Calculations on Rb2PdF6 [Fm-3m] with rev-vdW-DF2 yield a calculated E_gap of 2.5 eV. Calculations on F_O in silver permanganate [#14] (on the 4e position, fractional coordinates 0.23, 0.56, 0.48) with r2SCAN with HSE06 band edges yield a (0/−) defect level above the top of the valence band of 1.12 eV and a (0/−) defect level below the bottom of the conduction band of 0.32 eV. With r²SCAN, we obtain for YTiGe4 [#38] a volume-normalized absorption cross section of a small nanosphere in water (400–700 nm) of 12 μm²/μm³ and a volume-normalized absorption cross section of a small nanosphere in water (700–1350 nm) of 4.5 μm²/μm³. With r2SCAN+rVV10, we obtain for RaCa4Te5 [#12] an E_hull of 42 meV atom⁻¹, an E_coh of 4.20 eV/atom, a ρ_calc of 4.88 g/cc and an E_form (SOC) of -1.890 eV/atom. Calculations on O vacancy in AgCuGa2O4 [P-6m2] (site 2g at 0 0 0.18, in the growth that favours it most) with r2SCAN with HSE06 band edges (remark: further charges may be stable) yield a formation energy (charge 0, Fermi level at VBM) of 2.79 eV. With r²SCAN, we obtain for Hf3TiFe4 [#123] a volume-normalized absorption cross section of a small nanosphere in water (400–700 nm) of 8.8 μm²/μm³ and a volume-normalized absorption cross section of a small nanosphere in water (700–1350 nm) of 4.3 μm²/μm³. With r²SCAN, we obtain for Sr2Ca4TeSe5 [C2] a Se–neighbour distance averaged over the 6 closest atoms of 3.048 angstrom. With r2SCAN + spin-orbit coupling, we obtain for Cu2ZnSnSe3S [#8] (remark: The undoped crystal's own electrons and holes change the coefficient by 10 μV/K or more up to 10¹⁹ per cm³ at 300 K, up to 10²⁰ at 600 K and up to 10²⁰ at 900 K, and the second set's often at heavier doping and lower temperature too. Those values, of which some even have their sign reversed, hang on the gap, and on giving electrons and holes the same relaxation time. r2SCAN usually makes a gap too narrow. HSE06 gives these bands a gap of 0.68 eV) a thermoelectric power of the undoped crystal at 300 K with density-of-states scattering of -62 μV/K, a thermoelectric power of the undoped crystal at 600 K with density-of-states scattering of -35 μV/K and a thermoelectric power of the undoped crystal at 900 K with density-of-states scattering of -23 μV/K. With r2SCAN+U, we obtain for trirutile Ta2VO6 a conduction-band density-of-states effective mass of 3.9 m_e, a Nc at 300 K of 2e+20 cm⁻³, a splitting between the lowest CB and the next like-spin CB of 0.04 eV, a hole effective mass mp* of 6.3 m_e, a hole density-of-states effective mass of 7.8 m_e and a valence-band effective DOS at 300 K of 5.5e+20 cm⁻³. Calculations on TaPt6Al [#123] with r²SCAN yield an average DOS within approximately ±0.2 eV of the Fermi level of 0.183 states/eV per atom. With r2SCAN shifted to the HSE06 gap + spin-orbit coupling, we obtain for Bi3AsO7 [C2221] a na(589 nm) of 2.62, a nb(589 nm) of 2.67 and a refractive index n in the crystallographic c direction at λ = 589 nm of 2.65. With r²SCAN, we obtain for SrMg22Ga6 [Fm-3m] a reflectivity (450 nm) of 75 %, a reflectivity (550 nm) of 74 %, a reflectivity (633 nm) of 72 % and a reflectivity (650 nm) of 72 %. Calculations on a free-standing 2D crystal of Ge6SnSe8 [#148] (2-layer stack) with SOGGA yield a calculated smallest direct gap of 0.678 eV. Calculations on Zr6ZnBi2 [P-62m] with r²SCAN yield an elastic stiffness coefficient c33 of 149.3 GPa, an elastic stiffness coefficient c44 of 68.30 GPa, a Poisson's ratio (Voigt–Reuss–Hill average) of 0.269, a polycrystalline longitudinal sound velocity of 4.713 km s⁻¹, a shear sound speed (polycrystalline) of 2.648 km s⁻¹ and a Debye temperature from elastic constants of 309.6 K. Calculations on RbCu3O2 [#164] with r2SCAN+U yield a V/N of 19 Å³ per atom. With r²SCAN, we obtain for NaCeS2 [#166] a spin splitting between the valence band edges of 2.05 eV and an E_CBM(opposite spin) − E_CBM of 0.20 eV. With r²SCAN, we obtain for W7Mn [#166] a number of electrons in occupied 5d states per W atom of 5.0, a tungsten 5d band centre (filled states only, Fermi level at zero) of -2.98 eV, a number of electrons in occupied 3d states per Mn atom of 5.7 and a manganese 3d band centre (filled states only, Fermi level at zero) of -2.40 eV. With revTPSS, we obtain for ScLu2AlO6 [C2/m] (remark: doubtful: it includes the strain energy of another functional's geometry) an E_form of -3.4 eV/atom. With r²SCAN, we obtain for MnPt8Al2 [C2/m] a magnetic moment of 0.0 μB per atom. With r2SCAN+rVV10, we obtain for the 119Sn Mössbauer spectrum of AgSn3Te4 [I4/mmm] a mean IS (vs. CaSnO3 or SnO2) of 3.19 mm/s. Calculations on Na2BiPuO6 [R3] with r²SCAN yield a spacing between the uppermost valence band and the next one of like spin of 0.25 eV. Calculations on the Al_Ga-O_N associate in gallium nitride with HSE yield a binding energy (EF at the VBM, positive = bound) of 0.07 eV, a binding energy (EF at midgap, positive = bound) of 0.07 eV, a binding energy (EF at the CBM, positive = bound) of 0.07 eV and a binding energy (neutral pair from neutral constituents, positive = bound) of 0.07 eV. Calculations on Sc2SnTe4 [#62] (temperature: 300, bands: hse06, carriers: holes, doping: 19) with AMSET without the carriers' screening of phonons (r2SCAN's bands fitted to HSE06's, with spin-orbit coupling) yield a p-type Seebeck coefficient S (10¹⁹ cm⁻³, 300 K, AMSET) of 354 μV/K, a p-type PF_max (AMSET, 300 K) of 4.6 μW/(cm K²), an AMSET best-axis power factor S²σ at optimal hole doping at 300 K of 13.1 μW/(cm K²), an AMSET p-type PF_best/PF_worst at 300 K and the optimal doping for the best axis of 42.3 and a p-type zT_max at 300 K for an assumed κ_lat of 0.13. Calculations on HgZn(AsO4)(OH) [#62] with r2SCAN + spin-orbit coupling yield an energy separation of the spin-split valence bands of 0.00 meV, a linear spin-splitting coefficient for holes of 0.00 eV Å, a spin-orbit-induced spin splitting in the conduction band of 0.00 meV and a spin-splitting parameter α of the conduction band of 0.00 eV Å.